Calculated properties

At the PET-OMat-S (machine-learned potential) level, AuS (P21/c) shows a conventional cell volume (8 atoms) of 172.0 Å³.

According to r²SCAN+rVV10, Ag2SnBr6 (P-31m) has a conventional cell volume (9 atoms) of 262.6 Å³.

According to r²SCAN+D4, Mg2Cd3S3Se2 (R3m) has a conventional cell volume (hexagonal axes) of 761.3 Å³ and a number of atoms in the cell of 30.

According to r²SCAN+D3(BJ), BiIn3S2Te4 (R3m) has a conventional cell volume (hexagonal axes) of 873.9 Å³, a number of atoms in the cell of 30 and a volume per atom of 29.13 Å³.

According to r²SCAN+rVV10, Sb5B24O2N22Br6F (P1) has a conventional cell volume of 836.4 Å³ and a number of formula units Z of 1.

According to DFT (r2SCAN), Mn3PdS6 (R-3) has a conventional cell volume (hexagonal axes, Z = 3) of 539.1 Å³.

According to mBEEF, Ca2CdSbBr3 (P4/mmm) has a conventional cell volume of 228.4 Å³ and a number of atoms in the cell of 7.

At the DFT (r2SCAN) level, HoNiSn (P-62m) shows a conventional cell volume of 175.0 Å³, a number of atoms in the cell of 9 and a volume per atom of 19.45 Å³.

According to DFT (r2SCAN), NaSrZnSiC6 (R3m) has a conventional cell volume (hexagonal axes) of 432.9 Å³ and a number of atoms in the cell of 30.

At the DFT (r2SCAN) level, Mo3Cd (Pm-3n) shows a conventional cell volume of 130.0 Å³ and a number of formula units Z of 2.

According to DFT (r2SCAN), Cu6TaNbSe8 (F-43m) has a conventional cell volume of 1455 Å³ and a number of formula units Z of 4.

At the hybrid DFT (HSE06) level, Zr2CuHg (P4/mmm) shows a conventional cell volume (4 atoms) of 76.94 Å³.

According to PET-OMat-S (machine-learned potential), TaZn2Si (P4/mmm) has a conventional cell volume (4 atoms) of 59.84 Å³.

At the DFT (PBE) level, Sc2AsPO8 (I-4m2) shows a conventional cell volume of 273.0 Å³ and a number of atoms in the cell of 24.

According to DFT (r2SCAN), In3Au2P5 (P4/mmm) has a conventional cell volume of 210.4 Å³ and a number of formula units Z of 1.

According to r²SCAN+rVV10, Ba2OsH6 (Fm-3m) has a conventional cell volume of 513.7 Å³ and a number of atoms in the cell of 36.

At the DFT (r2SCAN) level, Ge4S2SeTe (P4mm) shows a conventional cell volume of 183.9 Å³ and a number of formula units Z of 1.

At the SevenNet-l3i5 (machine-learned potential) level, Ga7AlP4Sb4 (R3m) shows a conventional cell volume (hexagonal axes) of 1197 Å³ and a number of atoms in the cell of 48.

According to PET-OMAD-S (machine-learned potential), Hf2Al3 (Fdd2) has a conventional cell volume of 711.1 Å³ and a number of atoms in the cell of 40.

At the r²SCAN+rVV10 level, Cd2SiCAs4 (I-4) shows a conventional cell volume (16 atoms) of 334.6 Å³ and a volume per atom of 20.91 Å³.

According to DFT (r2SCAN), Zr3SiO (Cmcm) has a conventional cell volume (Z = 4) of 329.9 Å³.

According to DFT (r2SCAN), Ti3Pd2 (I4/mmm) has a conventional cell volume (Z = 2) of 157.9 Å³.

According to PET-OMat-S (machine-learned potential), GeSi7 (R3m) has a conventional cell volume (hexagonal axes) of 498.5 Å³ and a number of formula units Z of 3.

At the r²SCAN+rVV10 level, RbAgNbBr6 (P-31c) shows a conventional cell volume of 615.1 Å³ and a number of atoms in the cell of 18.

According to DFT (PBE), MgIn (Amm2) has a conventional cell volume of 97.55 Å³ and a number of formula units Z of 2.

According to DFT (r2SCAN), hexagonal ε-NbN has a conventional cell volume (8 atoms) of 86.56 Å³ and a volume per atom of 10.82 Å³.

At the SevenNet-l3i5 (machine-learned potential) level, GaB2P3 (Imm2) shows a conventional cell volume of 165.3 Å³ and a number of atoms in the cell of 12.

At the MACE-MPA-0 (machine-learned potential) level, Cr6SiAs (Pm-3) shows a conventional cell volume of 92.14 Å³ and a number of atoms in the cell of 8.

At the DFT (r2SCAN) level, Al2Si7C7N2 (Cmc21) shows a conventional cell volume (72 atoms) of 745.9 Å³.

According to optB88-vdW, KLiTaNbO6 (C2) has a conventional cell volume of 276.5 Å³ and a number of atoms in the cell of 20.

According to r²SCAN+rVV10, NaV2O4 (P2/c) has a conventional cell volume (14 atoms) of 162.1 Å³ and a volume per atom of 11.58 Å³.

At the MS2 level, parascandolaite (KMgF3) shows a conventional cell volume of 63.80 Å³ and a number of formula units Z of 1.